[HSEsol] Mg2Ge2As3P [C2]: calculated bandgap energy = 1.70 eV